PBEsol gives CoTa (No. 166) a magnetic moment of 0.79 μB/formula unit.
r²SCAN+U gives Mn2Sb2O7 (Fd-3m) a magnetic moment of 0.00 μB/formula unit.
optB86b-vdW predicts that Al20LaV2 (No. 227) has a magnetic moment of 0.00 μB/formula unit.
vdW-DF3-opt2 predicts that BCY2 (No. 12) has a magnetic moment of 0.00 μB/formula unit.
LDA predicts that CsGaP2 (No. 113) has a magnetic moment of 0.00 μB/formula unit.
r²SCAN gives CTlZr3 (No. 221) a magnetic moment of 0.00 μB/formula unit.
PBEsol gives BiFe2O6Sc (No. 12) (remark: another spin order may be lower) a magnetic moment of 3.94 μB/formula unit.
r²SCAN+U predicts that Cl9K3W2 (No. 146) has a magnetic moment of 6.00 μB/formula unit.
r²SCAN gives Sc2TiS4 (C2/m) a magnetic moment of 0.00 μB/formula unit.
r²SCAN predicts that Zr6MoZn5 (Cmmm) has a magnetic moment of 0.00 μB/formula unit.
PBEsol gives Pr2Co2Al (Immm) (remark: 4f moments left out) a magnetic moment of 0.00 μB/formula unit.
r²SCAN+rVV10 predicts that InAs3O9 (R-3m) has a magnetic moment of 0.00 μB/formula unit.